copper silver sulfide (space group Pnma, no. 62) by GGA-PBE => heat of formation -0.11 eV/atom
tungsten palladium silicide WPdSi (space group F-43m, no. 216) by r²SCAN (remark: without LO-TO splitting) => maximum zone-center phonon frequency (no LO-TO splitting) 251 cm⁻¹
magnesium monoxide (space group Fm-3m, no. 225), at p = 3 GPa by GW (G₀W₀@PBE) => calculated electronic band gap 7.44 eV [experiment: MgO (rock-salt, Fm-3m) at ambient pressure: band gap 7.8 eV (approximate)]
vulcanite CuTe (space group Pmmn) by isotropic Eliashberg theory in PBEsol => T_c (isotropic Migdal–Eliashberg) 0.6 K